RbBa2TaO5 (Immm) by r²SCAN → wavenumber of the lowest-lying optical phonon at the Brillouin zone centre (negative if imaginary) 57.12 cm⁻¹, orientationally averaged electronic relative permittivity εr,∞ 3.858, orientationally averaged refractive index in the long-wavelength limit 1.964
VSi2 (Fddd), -1.5% biaxial strain in the (100) plane, other dimensions held by r²SCAN → wavenumber of the lowest-lying optical phonon at the Brillouin zone centre (negative if imaginary) 210.8 cm⁻¹
B2 AuMg, under biaxial strain of +0.75% in the (001) plane by HSE (remark: doubtful: the k-mesh, or the interpolation on it, may be too coarse) → wavenumber of the lowest-lying optical phonon at the Brillouin zone centre (negative if imaginary) 193.0 cm⁻¹
Al4P2AsSb (Amm2) by PET-OMat-S+D3(BJ) (machine-learned potential) → wavenumber of the lowest-lying optical phonon at the Brillouin zone centre (negative if imaginary) 46.05 cm⁻¹, lattice thermal conductivity at room temperature, averaged over x, y and z 28.04 W/mK, average lattice thermal conductivity of the isotopically pure crystal at room temperature 28.42 W/mK
WC (Cmcm) by r²SCAN → wavenumber of the lowest-lying optical phonon at the Brillouin zone centre (negative if imaginary) 92.82 cm⁻¹
CsAlSe3 (Cc), under biaxial strain of +0.8% in the (001) plane by r²SCAN → wavenumber of the lowest-lying optical phonon at the Brillouin zone centre (negative if imaginary) 26.79 cm⁻¹
ordered Ba0.5Ca0.5As (P-6m2) by PET-OMat-S+D3(BJ) (machine-learned potential) → wavenumber of the lowest-lying optical phonon at the Brillouin zone centre (negative if imaginary) 84.04 cm⁻¹
Zr2N2Te (P63/mmc), under biaxial strain of +1% in the (0001) plane by r²SCAN → wavenumber of the lowest-lying optical phonon at the Brillouin zone centre (negative if imaginary) 67.79 cm⁻¹
NaAgLiSb (P63mc), (0001)-plane biaxial strain: +1%, cell clamped out of plane by r²SCAN (remark: doubtful) → wavenumber of the lowest-lying optical phonon at the Brillouin zone centre (negative if imaginary) 24.91 cm⁻¹
KAu2AsO4 (I222) by GGA-PBEsol → wavenumber of the lowest-lying optical phonon at the Brillouin zone centre (negative if imaginary) 44.92 cm⁻¹
Ba2WInO6 (Fm-3m) by GGA-PBEsol → wavenumber of the lowest-lying optical phonon at the Brillouin zone centre (negative if imaginary) 66.49 cm⁻¹
LuInCr2O8 (P-3m1) by r²SCAN → wavenumber of the lowest-lying optical phonon at the Brillouin zone centre (negative if imaginary) -29.87 cm⁻¹
wurtzite Si0.5Ge0.5, at a pressure of 1 GPa by HSE → wavenumber of the lowest-lying optical phonon at the Brillouin zone centre (negative if imaginary) 75.63 cm⁻¹
Ga3BP4 (Amm2) by GGA-PBEsol → wavenumber of the lowest-lying optical phonon at the Brillouin zone centre (negative if imaginary) 76.01 cm⁻¹
La3ZnGa2 (P4/mmm) by PET-MAD-S 1.6 (machine-learned potential) → wavenumber of the lowest-lying optical phonon at the Brillouin zone centre (negative if imaginary) 49.19 cm⁻¹
Ca3Al2As4 (C2/c), +2.4% biaxial strain in the (010) plane by r²SCAN → wavenumber of the lowest-lying optical phonon at the Brillouin zone centre (negative if imaginary) 53.69 cm⁻¹
MgCoNi2B (P4/mmm) by HSE → wavenumber of the lowest-lying optical phonon at the Brillouin zone centre (negative if imaginary) 118.8 cm⁻¹
rutile VO2, uniaxial strain ε = +2% along [110] by GGA-PBEsol → wavenumber of the lowest-lying optical phonon at the Brillouin zone centre (negative if imaginary) -225.2 cm⁻¹
LaNb2Al4 (I4/mmm) by MACE-MPA-0 (machine-learned potential) → wavenumber of the lowest-lying optical phonon at the Brillouin zone centre (negative if imaginary) 84.22 cm⁻¹
ScIn3S6 (P21/m) by PET-OMat-S (machine-learned potential) → wavenumber of the lowest-lying optical phonon at the Brillouin zone centre (negative if imaginary) 21.64 cm⁻¹
MgTiRhIn (F-43m) by DFT-LDA → wavenumber of the lowest-lying optical phonon at the Brillouin zone centre (negative if imaginary) 162.5 cm⁻¹, linear birefringence (e-ray index minus o-ray index) 0.000
CuAg (Pmmn) by EAM (force field) → wavenumber of the lowest-lying optical phonon at the Brillouin zone centre (negative if imaginary) 76.97 cm⁻¹
Ag2CuAsSe4 (I-4) by SevenNet-0 (machine-learned potential) → wavenumber of the lowest-lying optical phonon at the Brillouin zone centre (negative if imaginary) 15.89 cm⁻¹
Au4MnSe4 (I-42m) by GGA-PBEsol → wavenumber of the lowest-lying optical phonon at the Brillouin zone centre (negative if imaginary) 20.11 cm⁻¹
Mg3MoP4 (Pmn21) by HSE → wavenumber of the lowest-lying optical phonon at the Brillouin zone centre (negative if imaginary) 58.94 cm⁻¹
CuCdGaS3 (Cm), under biaxial strain of +3% in the (001) plane by PET-OMAD-S (machine-learned potential) → wavenumber of the lowest-lying optical phonon at the Brillouin zone centre (negative if imaginary) 62.02 cm⁻¹
NbPdGeSi (Pmn21) by GGA-PBEsol → wavenumber of the lowest-lying optical phonon at the Brillouin zone centre (negative if imaginary) 88.30 cm⁻¹
InGa5P3Sb3 (P3m1) by GGA-PBEsol → wavenumber of the lowest-lying optical phonon at the Brillouin zone centre (negative if imaginary) 26.40 cm⁻¹
ScRuCo2C (P4/mmm), under biaxial strain of +2% in the (001) plane by PET-OMat-S (machine-learned potential) → wavenumber of the lowest-lying optical phonon at the Brillouin zone centre (negative if imaginary) 138.1 cm⁻¹
HfPtAu2 (P4/mmm) by BEEF-vdW → wavenumber of the lowest-lying optical phonon at the Brillouin zone centre (negative if imaginary) 30.34 cm⁻¹
Hf3Pb (Pm-3m) by HSE → wavenumber of the lowest-lying optical phonon at the Brillouin zone centre (negative if imaginary) 89.91 cm⁻¹
MnFe2Al3 (P4/mmm) by PET-OMat-S (machine-learned potential) → wavenumber of the lowest-lying optical phonon at the Brillouin zone centre (negative if imaginary) 165.2 cm⁻¹